Computed values

* NiPd2 (space group Pnma), nonmagnetic calculation: r2SCAN-L (remark: doubtful: it includes the strain energy of another functional's geometry) total energy minus that of the run with ferromagnetic starting moments 152.9 meV per Ni atom